Computed values

With MACE-MPA-0 (machine-learned potential), we obtain for Ca3CdC4O12 (P-1) a cell volume V (Z = 1) of 255.1 Å³.
Calculations on wurtzite AlAs (P63mc) with r2SCAN+rVV10 yield a cell volume V (4 atoms) of 90.96 Å³ and a volume per atom of 22.74 Å³.
Calculations on Li₂AlCrO₄ (R3̄m, #166) with HSE06 hybrid DFT yield a cell volume V (hexagonal axes, 24 atoms) of 199.7 Å³.
Calculations on Gd₂Ru₂O₇ (Fd3̄m, #227) with r2SCAN meta-GGA yield a cell volume V (Z = 8) of 1072 Å³.